Calculated properties

Crystal	Space group	Method	Remark	Electron effective mass m* [m_e]
Ge3 Se2 Sn2 Te3	C2/m	HISS	doubtful: the gap is so narrow that the bands may be inverted	0.12
Cd3 Mg2 S2 Te3	Imm2	r²SCAN	-	0.17
Ca2GdTaO6	Pc	r²SCAN	-	5.60
Cs2Ag3Br5	C2/m	r2SCAN+rVV10	-	0.38
La2 Mg1 O6 Zr1	C2/m	MS1	doubtful	2.10
Al1 Cu2 Ga1 S3 Se1	P1	PBEsol	-	0.15
Ba3SrMg4F16	Cm	r²SCAN	-	0.56
Pt2 S2 Se4 Ti1	Cm	r2SCAN+D3(BJ)	-	0.56